Formula, Symmetry, Case, Method, Result
Mn2InGaO6, R3, -, r²SCAN+U, hole effective mass in the ab plane 1.4 m0; hole mass parallel to the c-axis 1.6 m0
Zr6CdIn, Pm-3, 1 + 1 superlattice, r²SCAN, formation energy from the elements -0.21 eV/atom
BaSixGe1−xO3 (x = 0.625), P212121, random alloy, r²SCAN, ⟨d_NN(Si–O)⟩ 1.64 angstrom; ⟨d_NN(Ge–O)⟩ 1.76 angstrom
Sc4Se2S, Cmmm, -, r²SCAN, DOS at E_F 0.47 per eV per atom
double perovskite Ba2NiWO6, -, -, r²SCAN, "direction-averaged CLTE at room temperature (full QHA with r2SCAN) 11.1 ppm/°C; proportion of the positive part of the thermal expansion coefficient α at room temperature cancelled by phonons with Grüneisen parameter γ < 0, from the r2SCAN functional 0.00 %"
C19H15NOS2, P21, -, r²SCAN+rVV10, electric field gradient (EFG) V_zz at oxygen nuclei -13.5 ×10²¹ V/m²; (V_xx − V_yy)/V_zz at the O site 0.40; absolute value of eQV_zz/h at the oxygen nucleus 8.38 MHz; highest nuclear quadrupole resonance frequency of oxygen 2.44 MHz; electric field gradient (EFG) V_zz at nitrogen nuclei -6.21 ×10²¹ V/m²; (V_xx − V_yy)/V_zz at the N site 0.26
cesium potassium gold arsenide Cs3K2AuAs2, R-3m, -, PBEsol, m_e* 0.21 m0
Rh3Zn2Ge2, R-3m, -, r²SCAN, nearest-neighbour Rh–Ge distance 2.44 angstrom; nearest-neighbour Rh–Zn distance 2.57 angstrom